Simulation summary

α-quartz-type BAsO4(10-12) surface was studied in r2SCAN (remark: with the H2O split), where its energy of adsorption of H2O at a metal or metalloid ion site equals -2.68 eV.